Measurements on ZnO (P63mc) find a thermal conductivity of 60 W/(m K) (wurtzite, in the basal plane). When wurtzite ZnO (temperature: 300) is calculated with HSE, the BTE-calculated κ_latt in the direction of easiest heat flow at 300 K (DFT-HSE06) is 58.63 W m-1 K-1, the average isotopically pure lattice thermal conductivity at 300 K (BTE, HSE06) is 62.93 W m-1 K-1, the four-phonon scattering rate normalized to the total rate for heat-carrying phonons at 300 K (BTE at the HSE06 level) is 12.0 %, the phonon mean free path at 50% cumulative lattice thermal conductivity at 300 K (BTE, HSE06) is 189.3 nm, the κph(300 K) along a from HSE06 Boltzmann transport calculations is 55.74 W m-1 K-1 and the κph,b (300 K, HSE06 BTE) is 55.74 W m-1 K-1.